Formula & Symmetry & Case & Functional & Remark & Result \\
\hline
Ti₃GaC & P4/mbm & - & r²SCAN & - & stiffness coefficient c11 292 GPa; stiffness coefficient c12 97.5 GPa; stiffness coefficient c13 98.3 GPa; stiffness coefficient c33 310 GPa; stiffness coefficient c44 84.3 GPa; stiffness coefficient c66 138 GPa \\
Ca(OH)Cl & P63mc & S on Cl's site & r2SCAN with HSE06 band edges & further charges may be stable & (+1/0) defect level above the top of the valence band 1.97 eV; (+1/0) defect level below the bottom of the conduction band 4.92 eV; (0/-1) defect level above the top of the valence band 2.65 eV; (0/-1) defect level below the bottom of the conduction band 4.25 eV \\
CaMg₂(SO₄)₃ & P6₃/m & - & r²SCAN & has imaginary modes & lowest phonon frequency ω_min (imaginary shown as negative) -69 cm⁻¹; highest lattice vibrational frequency 1295 cm⁻¹; highest long-wavelength LO phonon frequency ω_LO 1295 cm⁻¹ \\
AgAlGe2O6 & C2/c & Al on Ge's site & r2SCAN with HSE06 band edges & further charges may be stable & zero-phonon line (ZPL) for electron capture at q = 0 1.84 eV; relaxation energy E_rel (electron capture, initial charge 0) 1.01 eV; mean energy of the phonons coupled to electron capture by a center of charge 0 63 meV; lower-bound estimate of the Huang–Rhys parameter S for electron trapping in charge state 0 16.2; free-to-bound emission peak (radiative electron capture, initial q = 0) 0.83 eV \\
ZrVSn & I4/mmm & - & r²SCAN & - & average volume per atom 20.2 Å3/atom \\
UTcNi₂ & P4/mmm & - & r²SCAN & - & plasma energy 4.47 eV; Fermi-surface rms average of v_F 3.56 ×10⁵ m/s; ρ·λ 10.3 ×10⁻¹⁶ Ω m²; smallest principal plasma frequency 4.38 eV; largest principal plasma frequency 4.63 eV; ρλ along the most favorable axis 9.06 ×10⁻¹⁶ Ω m² \\
R-3 NaBiO3(0001) on P4mm BaTiO3(100) & - & - & r2SCAN+rVV10 with HSE06 band edges & - & valence-band edge of NaBiO₃ above that of BaTiO₃ -1.50 eV; conduction-band edge of NaBiO₃ above that of BaTiO₃ -2.14 eV \\
orthorhombic Ru₂Ge₃ & - & Ge-site Al (Al_Ge), 8d site (0.17, 0.07, 0.59) & r2SCAN with HSE06 band edges & - & (0/-1) defect level above the top of the valence band 0.00 eV; (0/-1) defect level below the bottom of the conduction band 0.87 eV \\
GaPO4 & R-3 & - & r2SCAN shifted to the HSE06 gap & - & direct absorption onset at α = 1 μm⁻¹ 7.49 eV; computed onset energy in excess of the band gap E_g 0.72 eV; direct absorption onset at α = 10 μm⁻¹ 8.38 eV; direct optical absorption coefficient α at λ = 589 nm 0.00 per μm; maximum theoretical PV efficiency for a 0.5-micrometer-thick absorber (direct absorption only) 0.0 % \\
Pb₅HgO₆ & C2/m & - & HSE06 & - & computed E_g 1.25 eV \\
ordered In₀.₅Ga₀.₅Br₃ & C2 & - & PET-MAD-S 1.6+D3(BJ) (machine-learned potential) & - & lowest q = 0 optical phonon frequency ν_opt (minus sign if imaginary) 58.19 cm⁻¹ \\
AgVP₂O₇ & P2₁/c & (1 0 1̄) face, terminated by O (out of PO), with O, P (out of PO), O, O, P, 3 O, AgV, AgV, 3 O, P, O, O and PO beneath, from the bulk band edges & HSE06 & - & surface ionization potential 7.66 eV \\
Hf₂Nb₂Al₃ & P6/mmm & - & r²SCAN & - & average volume per atom 17.8 Å3/atom \\
NpSO₅ & - & two-dimensional structure, in-plane strain: +3.6%, biaxial & HSE06 & - & ionization potential 8.46 eV \\
BaSr₂Pt₂ & P4/mbm & - & r²SCAN & - & Ba 5p PDOS per atom integrated over occupied states 5.9; centroid of the occupied Ba 5p PDOS (E_F = 0) -13.92 eV; Pt 5d PDOS per atom integrated over occupied states 9.5; centroid of the occupied Pt 5d PDOS (E_F = 0) -2.67 eV \\
Sr₄As₂O & I4/mmm & Sr-site vacancy (V_Sr), on the 4c site with fractional coordinates (0, 0.5, 0) & r2SCAN+rVV10 with HSE06 band edges & further charges may be stable & unpaired electron count at charge -1 1; unpaired electron count at charge -2 0.00 \\
Cu₂MgSiSe₄ & Pmn2₁ & antisite Mg on the Cu sublattice (Mg_Cu), in the growth limit that most favours this defect & r2SCAN with HSE06 band edges & further charges may be stable & defect formation energy ΔH_D,q (q = +1, E_F = E_V) -0.09 eV; defect formation energy ΔH_D,q (q = -1, E_F = E_V) 4.45 eV \\
KBa₄Bi₃O & I4/mcm & T = 300 K & r2SCAN+rVV10 & - & phonon frequency at 50% of cumulative κ_lat (grain size 100 nm) 30 cm⁻¹; phonon frequency at 90% of cumulative κ_lat (grain size 100 nm) 121 cm⁻¹ \\
ErRh₂Si₂ & I4/mmm & - & r²SCAN & - & bulk modulus 171 GPa \\
In2Se3-tet/HfNBr vdW heterojunction & - & - & r2SCAN+rVV10 with HSE06 band edges & this method failed a lab check: barrier for holes & valence-band edge of HfNBr above that of In₂Se₃-tet -1.51 eV \\
KTiPSe₅ & C2/m & - & r2SCAN+rVV10 & - & dE_g/dP -65.8 meV/GPa; computed band gap volume deformation potential 1.22 eV; computed logarithmic volume derivative of the minimum direct bandgap 2.02 eV; bulk modulus (K) 18.5 GPa \\
ZnSiF6 & R-3 & (01-12) surface & r2SCAN+rVV10 & - & VBM depth below vacuum (semi-local functional) 10.54 eV; surface electron affinity (semilocal DFT) 3.72 eV \\
RbGdHgTe₃ & Cmcm & - & HSE06 & - & computed E_g 1.67 eV \\
MgMnAu₂ & - & thin (110)-oriented layer, approx. thickness 9 Å, Al instead of the outermost Mg & GGA-PBEsol & - & magnetization M 1.08 Bohr magnetons per atom \\